Simulation summary

Calculations on TlNpGeSe3 (P21/m) with r2SCAN+rVV10 yield a mean Tl Bader volume of 31.6 Å3, a mean Np Bader volume of 21.8 Å3, a mean Ge Bader volume of 19.5 Å3 and a mean Se Bader volume of 33.9 Å3.

Calculations on TiTa2Si6 (C222) with BEEF-vdW yield a calculated electronic band gap of 0.0 eV.

With r2SCAN meta-GGA, we obtain for hcp Ir (P63/mmc) a g(EF) of 1.11 per eV per atom.

With r2SCAN meta-GGA, we obtain for CaCuCrSe3 (P21/m) an elastic modulus c44 of 30.1 GPa, an elastic modulus c55 of 29.0 GPa, an elastic modulus c66 of 43.4 GPa, an elastic modulus c15 of -6.5 GPa, an elastic modulus c25 of -3.3 GPa and an elastic modulus c35 of 8.4 GPa.

Calculations on Ca3CrN3 (Cmcm) with r2SCAN meta-GGA yield a maximum magnetic moment on an individual atom of 0.71 Bohr magnetons, a Js of 0.00 T and an energy by which FM order is favored over the best competing order of -23 meV per magnetic atom.

Calculations on Cd4SnO5 (I4) with r2SCAN meta-GGA yield a cell volume per atom of 14 Å³ per atom.

Calculations on the (0 0 1) surface plane of Mg2Ru4Al3 (I4/mmm) with r2SCAN meta-GGA yield a work function φ of 3.0 eV.

Calculations on BaNi2Ga (P63/mmc) with r2SCAN meta-GGA yield a cell volume per atom of 21 Å³ per atom.